| crystal | space group | theory | result |
|---|---|---|---|
| Au₂ScYGe₂ | P3m1, no. 156 | AM05 | cell volume V 115.2 Å³; number of formula units Z 1; volume per atom 19.20 Å³ |
| V₄TaZr | Pmma, no. 51 | PET-OMAD-S (machine-learned potential) | unit cell volume 182.9 Å³; number of formula units Z 2 |